{"formula": "LiGaMn2O6", "sg": "R3", "case": "FM", "xc": "SCAN", "direction-averaged hole mass mh (harmonic mean) [m₀]": 3.524, "largest on-site spin moment [μ_B]": 2.760}
{"formula": "K2Li2ZrSe4", "sg": "C222", "xc": "GGA-PBEsol", "direction-averaged hole mass mh (harmonic mean) [m₀]": 0.848, "Hill shear modulus [GPa]": 7.06, "Young's modulus E in the Hill approximation [GPa]": 18.59, "largest normal-mode wavenumber at the simulation cell's Brillouin-zone center [1/cm]": 434.8, "ν (Hill average)": 0.317, "polycrystalline longitudinal elastic wave velocity vl [km s⁻¹]": 2.814}
{"formula": "HP1-SiS2", "case": "+2.4% [010]/[100] shear strain", "xc": "r2SCAN+rVV10", "direction-averaged hole mass mh (harmonic mean) [m₀]": 1.618}
{"formula": "HfSnGe2O8", "sg": "Cm", "xc": "HSE03", "remark": "doubtful", "direction-averaged hole mass mh (harmonic mean) [m₀]": 5.893}
{"formula": "In4GaAsP4", "sg": "Imm2", "xc": "r2SCAN+D3(BJ)", "direction-averaged hole mass mh (harmonic mean) [m₀]": 0.166}
{"formula": "KBiHf2O6", "sg": "P4mm", "xc": "SOGGA11", "remark": "doubtful", "direction-averaged hole mass mh (harmonic mean) [m₀]": 1.813}
{"formula": "Mg2Y2O5", "sg": "P63/mmc", "case": "constrained to the Mg2Sc2O5 lattice", "xc": "GGA-PBEsol", "remark": "doubtful", "direction-averaged hole mass mh (harmonic mean) [m₀]": 1.372}
{"formula": "Bi2SnTeSe4", "sg": "P1", "xc": "GGA-PBEsol", "remark": "doubtful", "direction-averaged hole mass mh (harmonic mean) [m₀]": 0.444}
{"formula": "Cs2Zn2SnTe4", "sg": "C2/m", "xc": "r²SCAN", "direction-averaged hole mass mh (harmonic mean) [m₀]": 0.778}
{"formula": "CaPbSSe", "sg": "R3m", "xc": "GGA-PBEsol", "direction-averaged hole mass mh (harmonic mean) [m₀]": 0.292, "Hill shear modulus [GPa]": 32.06, "Young's modulus E in the Hill approximation [GPa]": 80.80, "C11 [GPa]": 93.90, "C12 [GPa]": 29.93}
{"formula": "CsZn2BO3Cl2", "sg": "R32", "xc": "rSCAN", "direction-averaged hole mass mh (harmonic mean) [m₀]": 2.001}
{"formula": "MgCdZnSe3", "sg": "P63mc", "xc": "PBEsol+U", "direction-averaged hole mass mh (harmonic mean) [m₀]": 0.341}
{"formula": "C4H4N6S2", "sg": "C2/c", "case": "external pressure of 4 GPa", "xc": "HLE16", "remark": "doubtful", "direction-averaged hole mass mh (harmonic mean) [m₀]": 3.370}
{"formula": "Al5InP2As4", "sg": "P3m1", "case": "+2% uniaxial strain along [1-100]", "xc": "r²SCAN", "direction-averaged hole mass mh (harmonic mean) [m₀]": 0.310, "strain energy Es [meV atom⁻¹]": 3.268, "uniaxial stress σ (positive in tension) [GPa]": 2.303}
{"formula": "Ba6ZrSe5S3", "sg": "Fmm2", "xc": "optB88-vdW", "direction-averaged hole mass mh (harmonic mean) [m₀]": 0.681, "formation energy referenced to the Fm-3m phases of Ba6ZrS8 and Ba6ZrSe8 [meV atom⁻¹]": 10.92}
{"formula": "MgNa2SnSe4", "sg": "I-4", "xc": "r²SCAN", "direction-averaged hole mass mh (harmonic mean) [m₀]": 0.650, "Hill shear modulus [GPa]": 7.30, "Young's modulus E in the Hill approximation [GPa]": 19.86, "C11 [GPa]": 50.78, "C12 [GPa]": 22.17}
{"formula": "HgMg2Zn2SeTe4", "sg": "Cm", "case": "biaxially strained by -1% in the (010) plane", "xc": "GGA-PBEsol", "direction-averaged hole mass mh (harmonic mean) [m₀]": 0.183, "strain energy Es [meV atom⁻¹]": 1.487, "avg. in-plane stress (+ = tension) [GPa]": -0.757}
{"formula": "Ga2Al3N5", "sg": "Imm2", "xc": "v2-sregTM", "remark": "doubtful", "direction-averaged hole mass mh (harmonic mean) [m₀]": 0.816}
{"formula": "HfH2S2", "sg": "C2/m", "xc": "TASK", "remark": "doubtful", "direction-averaged hole mass mh (harmonic mean) [m₀]": 0.440}
{"formula": "CsNaHgTe2", "sg": "I-4m2", "xc": "WC", "direction-averaged hole mass mh (harmonic mean) [m₀]": 0.134, "Hill shear modulus [GPa]": 10.38, "Young's modulus E in the Hill approximation [GPa]": 26.26, "C11 [GPa]": 38.39, "C12 [GPa]": 10.56}
{"formula": "B4N3P", "sg": "Pm", "xc": "GGA-PBEsol", "direction-averaged hole mass mh (harmonic mean) [m₀]": 0.294, "Hill shear modulus [GPa]": 262.5, "Young's modulus E in the Hill approximation [GPa]": 603.2, "ν (Hill average)": 0.149, "empirical-model Hv [GPa]": 39.63}
{"formula": "Rh2PtTi2Al2", "sg": "R3m", "case": "superlattice, 1/1 stacking", "xc": "r²SCAN", "direction-averaged hole mass mh (harmonic mean) [m₀]": 1.079}
{"formula": "ordered Ta0.25Nb0.75N", "sg": "Cm", "xc": "r²SCAN", "direction-averaged hole mass mh (harmonic mean) [m₀]": 0.187}
{"formula": "SrAlSiP3", "sg": "P21", "xc": "r²SCAN", "remark": "doubtful", "direction-averaged hole mass mh (harmonic mean) [m₀]": 0.654}